crystal, symmetry, case, functional, remark, result
rhombohedral rubidium lanthanum sulfide RbLaS2, R-3m, -, r2SCAN+rVV10 shifted to the HSE06 gap, -, photon energy at which the direct absorption coefficient reaches 1 μm⁻¹ 3.74 eV; theoretical optical absorption onset relative to E_g 0.27 eV; photon energy at which the direct absorption coefficient reaches 10 μm⁻¹ 3.85 eV; optical absorption coefficient for vertical transitions at a wavelength of 589 nm 0.00 per μm; ideal solar conversion efficiency of a 0.5 micron thick PV cell without phonon-assisted absorption 0.4 %
rhombohedral barium tantalum phosphide BaTaP2, R-3m, -, DFT-PBEsol, -, bulk modulus B 93 GPa
orthorhombic MgRhGa2 intermetallic, Cmcm, -, DFT-r2SCAN, -, mean Bader effective charge Q_B of Mg 1.59 e; mean Bader effective charge Q_B of Rh -1.41 e; mean Bader effective charge Q_B of Ga -0.09 e
tetragonal TaPd intermetallic, P4/nmm, "Mo incorporated on the Pd sublattice (MoPd), 1-in-16 replacement", DFT-r2SCAN, -, lattice parameter a 3.275 angstrom; unit-cell parameter c 6.128 angstrom; mean distance between the dopant and its 14 nearest neighbours 2.949 angstrom; ΔV_atom/V_atom 0.281 %
triclinic C8H14CdCl2N6O2, P-1, -, DFT-HSE06, -, theoretical E_g (direct) 5.39 eV; theoretical electronic band gap E_g with SOC included 5.36 eV
monoclinic Cl4 F2 K2 Ru1, C2/m, "neutral Ru vacancy (VRu), 36 atoms per supercell, pure elements as reference", r2SCAN+rVV10, doubtful: it includes the strain energy of another functional's geometry, formation enthalpy 7.83 eV
monoclinic Br2 O2 Sr2 Zn1, C2/m, -, RPA@r2SCAN, -, E_f -2.47 eV per atom
rhombohedral RuRh2Pt intermetallic, R-3m, -, DFT-r2SCAN, -, Ru 4d partial density of states at the Fermi level per eV per Ru atom 0.96; Rh 4d partial density of states at the Fermi level per eV per Rh atom 0.91; Pt 5d partial density of states at the Fermi level per eV per Pt atom 0.69
tetragonal scandium tin telluride ScSnTe, P4/nmm, "(001) facet, 8.8 Å slab", DFT (LDA), -, electron work function 5.02 eV
half-Heusler CaAuBi, -, -, r2SCAN+rVV10, -, bare intraband plasma frequency ħω_p 1.73 eV; first (lowest) plasmon energy 11.82 eV; solar absorptance α_s (opaque) 53 %; T_vis of a 10 nm film 24 %; average interband contribution to Im(ε) in the 800–2500 nm range 15
monoclinic La4Ir2Zn intermetallic, Cm, 193Ir Mössbauer spectrum, DFT-r2SCAN, -, average isomer shift relative to Ir metal 2.72 mm/s
Fm-3m ZrO2(111) on P-3m1 HfS2(0001), -, -, r2SCAN+rVV10, -, work of separation per unit area 0.43 J/m^2; shortest film–substrate distance 3.28 angstrom; interface dipole potential 0.59 eV
monoclinic Ba1 S4 Si1 Sr1, P2_1/m, -, r2SCAN+rVV10, -, highest lattice vibrational frequency 575 cm⁻¹; maximum ω_LO(Γ) 575 cm⁻¹; average phonon frequency ⟨ω⟩ 215 cm⁻¹; Debye temp. (from avg. phonon frequency) 413 K; largest gap in the vibrational density of states (VDOS) 107 cm⁻¹; zero-point energy (ZPE) 40.1 meV atom⁻¹
cubic Be4 O1 Te3, P-43m, -, DFT-r2SCAN, -, theoretical E_g^dir 0.187 eV
triclinic K2 O1 Se5 Sn2, P1, -, MACE-MPA-0 (machine-learned potential), -, bulk modulus B 14 GPa
EuFe2P2, I4/mmm, -, DFT-r2SCAN, -, phonon contribution to the Helmholtz free energy (T = 50 K) 40 meV atom⁻¹; phonon contribution to the Helmholtz free energy (T = 100 K) 37 meV atom⁻¹; phonon contribution to the Helmholtz free energy (T = 200 K) 21 meV atom⁻¹; phonon contribution to the Helmholtz free energy (T = 298 K) -4 meV atom⁻¹; phonon contribution to the Helmholtz free energy (T = 600 K) -124 meV atom⁻¹; phonon contribution to the Helmholtz free energy (T = 1000 K) -341 meV atom⁻¹